Calculated properties

MoSe₂/BiTeCl vdW heterojunction; r2SCAN+rVV10 (remark: unreliable, as it has next to no gap); E_bind 12.27 meV/Å²; interlayer distance d 3.371 angstrom; potential step due to the interface dipole -0.024 eV
C₁₀H₁₆Cl₆ (No. 15); r2SCAN+rVV10; electron DOS effective mass 2.9 m_0; N_C (300 K) 1.2e+20 cm^-3; gap to the next-higher conduction band 0.00 eV; hole eff. mass 2.3 m_0; DOS effective mass m*_DOS (holes) 4.3 m_0; effective DOS N_v (T = 300 K) 2.2e+20 cm^-3
W5Mo3 (P4/mmm); r2SCAN (remark: doubtful); density of states N(E) averaged over approximately E_F ± 0.2 eV 0.408 states/eV per atom
Ti₃SnO₇ (No. 11), p-type transport; HSE06 + SOC; absolute Seebeck coefficient S(T = 600 K) at doping level N = 1e+18 cm⁻³ 763 μV K⁻¹; absolute Seebeck coefficient S(T = 600 K) at doping level N = 1e+19 cm⁻³ 564 μV K⁻¹; absolute Seebeck coefficient S(T = 600 K) at doping level N = 1e+20 cm⁻³ 366 μV K⁻¹; absolute Seebeck coefficient S(T = 600 K) at doping level N = 1e+21 cm⁻³ 167 μV K⁻¹